DFT results

Task: estimate the HSE03 result for HgMg3Se4 (P-43m) (remark: doubtful: it includes the strain energy of another functional's geometry).
Answer: mixing energy relative to MgSe and HgSe in the F-43m structure 4.609 meV atom⁻¹